- BiBrCaO2 (Cmcm): HSE06 net spin moment 0.00 μ_B/atom
- Cs2P2Pd (Cmcm): PBE net spin moment 0.00 μ_B/atom